Within r²SCAN, rhombohedral Sr$_3$CdPdO$_6$ in R-3c, No. 167 is found to have a volume of the conventional unit cell (hexagonal axes, 66 atoms) of 931.3 Å³. monoclinic Rb$_2$AuAgSe$_2$ in C2/m, No. 12 was studied in WC, where its unit cell volume (Z = 2) equals 428.4 Å³ and its volume per atom equals 35.70 Å³.